Simulation summary

Y2AsBi (space group #123)
functional: PBEsol
unit cell volume: 108.5 Å³
number of formula units Z: 1

Rb2AuSbI6 (space group P4/mmm)
functional: MACE-MPA-0 (machine-learned potential)
unit cell volume: 446.4 Å³
number of formula units Z: 1

In2TeSe (space group #160)
functional: r2SCAN+D3(BJ)
unit cell volume (hexagonal axes): 392.8 Å³
number of formula units Z: 3

Cd2BiSbO6 (space group #148)
functional: r²SCAN
unit cell volume (hexagonal axes): 411.5 Å³
number of atoms in the cell: 30
volume per atom: 13.72 Å³

CrMnB8 (space group #10)
functional: PBEsol
unit cell volume (10 atoms): 71.85 Å³
volume per atom: 7.185 Å³

F (space group #12)
functional: rVV10
unit cell volume (4 atoms): 55.51 Å³
volume per atom: 13.88 Å³

InGe (space group #123)
functional: r2SCAN-L
unit cell volume: 45.53 Å³
number of formula units Z: 1

Li2AgCu2 (space group I4/mmm)
functional: HSEsol
unit cell volume: 133.4 Å³
number of atoms in the cell: 10

Cu5Sn (space group C2/m)
functional: N12
unit cell volume: 159.1 Å³
number of formula units Z: 2

RuB2 (space group #59)
functional: rMS-RPBEl
unit cell volume: 53.89 Å³
number of atoms in the cell: 6

CaGe2P2 (space group #12)
functional: rVV10
unit cell volume (Z = 2): 219.1 Å³

AuAg2 (space group #225)
functional: PBE
unit cell volume (12 atoms): 262.8 Å³
volume per atom: 21.90 Å³

B5Bi2As2Sb (space group #160)
functional: LDA
unit cell volume (hexagonal axes): 498.2 Å³
number of atoms in the cell: 30

MgZnSe2 (space group #65)
functional: HSE06
unit cell volume (16 atoms): 414.5 Å³

W2STe3 (space group Pm)
functional: rev-vdW-DF2
unit cell volume: 297.0 Å³
number of atoms in the cell: 12

wurtzite GaAs (space group #186)
functional: PBEsol+D3(BJ)
unit cell volume (Z = 2): 89.49 Å³